Simulation summary

Q: What does r2SCAN+rVV10 give for trigonal Li₂PbF₆ (space group P3̄1m)?
A: The energy required to liberate one F₂ molecule is 3.47 eV per molecule and the first-stage gravimetric F₂ release capacity is 11.3 %.

Task: estimate the DFT (r2SCAN) result for orthorhombic MgRhF₇ (space group Imma).
Answer: energy required to liberate one F₂ molecule 1.38 eV per molecule and first-stage gravimetric F₂ release capacity 7.3 %

Q: What does DFT (r2SCAN) give for orthorhombic CsAg₂F₇ (space group Pbcn) (remark: the crystal is unstable)?
A: The energy required to liberate one F₂ molecule is -0.34 eV per molecule.

Q: What does DFT (r2SCAN) give for tetragonal BiF₅ (space group I4/m)?
A: The energy required to liberate one F₂ molecule is 1.19 eV per molecule and the first-stage gravimetric F₂ release capacity is 12.5 %.